First-principles data

orthorhombic NbTaYGe2 (F222, No. 22); PBEsol+DMFT; calculated band gap Eg: 0.00 eV
tetragonal Ni3Zn4Mg24PbO32 (I4/mmm, No. 139); r2SCAN+U (remark: the magnetic order is undecided); net magnetization: 0.03 μB per atom
Pnma GeSe(001) on Pnma MoO3(100); r2SCAN+rVV10; work of separation: 0.33 J m-2; shortest film–substrate distance: 2.73 Å; interfacial dipole: -1.64 eV
monoclinic FeCdRb2Cl6 (C2/m, No. 12); r2SCAN+U+rVV10; ΔE_hull: 14 meV/atom; density ρ: 3.49 g/cc